compound & functional & band offset CBM(In0.25Al0.75Sb) − CBM(In0.25Al0.625Ga0.125As0.0625Sb0.9375) [eV] & band offset VBM(In0.25Al0.625Ga0.125As0.0625Sb0.9375) − VBM(In0.25Al0.75Sb) [eV] & calculated energy gap of In0.25Al0.625Ga0.125As0.0625Sb0.9375 [eV] & calculated energy gap of In0.25Al0.75Sb [eV] \\
\hline
junction between In0.25Al0.625Ga0.125As0.0625Sb0.9375 and InxAl1−xSb (x = 0.25), strained to GaSb (001) & HSE06 + SOC & -0.025 & 0.016 & 1.271 & 1.262 \\